Formula & Space group & Functional & Colour CIELAB (L*) & Colour CIELAB (a*) & Colour CIELAB (b*) & Colour CIELAB (C*) \\
\hline
monoclinic Ag$_{2}$Al$_{2}$Cu$_{3}$ & C2/m & DFT-r2SCAN & 80 & 5 & 5 & 7 \\
tetragonal Cu$_{4}$GaSi$_{3}$Y$_{2}$ & P$\bar{4}$m2 & DFT-r2SCAN & 76 & -3 & -1 & 3 \\
KI4 & P1 & r2SCAN+rVV10 & 60 & 1 & 7 & 7 \\
tetragonal PdSc$_{4}$Zn$_{3}$ & P4/mmm & DFT-r2SCAN & 73 & 3 & 5 & 6 \\
orthorhombic NbNiV & Imma & DFT-r2SCAN & 81 & 0.00 & 2 & 2 \\
tetragonal Ag$_{2}$CuSc$_{3}$ & P4/mmm & DFT-r2SCAN & 67 & 10 & 2 & 11 \\
RhAl6Si2 & P-62m & DFT-r2SCAN & 85 & 0.00 & -3 & 3 \\
triclinic Al$_{2}$Cu$_{8}$Zn & P$\bar{1}$ & DFT-r2SCAN & 83 & 23 & 12 & 26 \\
monoclinic AgGa$_{2}$Mg$_{6}$ & C2/m & DFT-r2SCAN & 93 & -1 & -1 & 2 \\
Y4PtIn12 & Im-3m & DFT-r2SCAN & 85 & -1 & 2 & 3 \\
RhSi4 & P3121 & DFT-r2SCAN & 78 & 0.00 & -1 & 1 \\
LaMgIr2Ga2 & P-3m1 & DFT-r2SCAN & 79 & -1 & -1 & 2 \\
cubic Laves phase Al$_{2}$Ca & - & DFT-r2SCAN & 77 & 8 & -9 & 12 \\
monoclinic Pa$_{6}$C$_{5}$H & C2/m & DFT-r2SCAN & 76 & -1 & 3 & 3 \\
tetragonal GeZnZr & P4/nmm & DFT-r2SCAN & 76 & -2 & -4 & 4 \\
MgWRh6 & P4/mmm & DFT-r2SCAN & 86 & 2 & -1 & 2 \\
tetragonal Ag$_{2}$FePt$_{5}$ & I4/mmm & DFT-r2SCAN & 85 & 0.00 & 1 & 1 \\
orthorhombic GeSeTe & Immm & r2SCAN+rVV10 & 63 & -2 & 0.00 & 2 \\
orthorhombic La$_{5}$RuSi$_{2}$ & Pbam & DFT-r2SCAN & 76 & 2 & -1 & 2 \\
BaSn3As3 & R-3 & r2SCAN+rVV10 & 68 & -5 & -5 & 7 \\
Hf2Pd9Ga & P4/mmm & DFT-r2SCAN & 82 & -1 & -1 & 1 \\
monoclinic Pt$_{3}$RhTa & C2/c & DFT-r2SCAN & 79 & 1 & -2 & 2 \\
ZrTa4Nb & P-3m1 & DFT-r2SCAN & 71 & 19 & 0.00 & 19 \\
orthorhombic FeO$_{6}$Ru$_{3}$ & Cmmm & r2SCAN+U & 61 & 13 & 5 & 14 \\
tetragonal TiW & I4/mmm & DFT-r2SCAN & 76 & 3 & 0.00 & 3 \\
tetragonal InRh$_{4}$Sn$_{3}$Sr$_{2}$ & P$\bar{4}$m2 & DFT-r2SCAN & 79 & 1 & 4 & 4 \\
monoclinic MgPtZn$_{11}$ & C2/m & DFT-r2SCAN & 89 & 0.00 & 1 & 1 \\
hexagonal CaGa$_{6}$La$_{2}$ & P6/mmm & DFT-r2SCAN & 72 & 2 & -2 & 3 \\
L21 InCu$_{2}$Tb & - & DFT-r2SCAN & 76 & -7 & 6 & 9 \\
orthorhombic Ga$_{4}$IrPdSr$_{2}$ & Amm2 & DFT-r2SCAN & 79 & 3 & 18 & 18 \\
BaPd2SnAs & I4/mmm & DFT-r2SCAN & 75 & 0.00 & 10 & 10 \\
monoclinic Cu$_{2}$Pt$_{4}$Rh$_{3}$ & C2/m & DFT-r2SCAN & 89 & 0.00 & 3 & 3 \\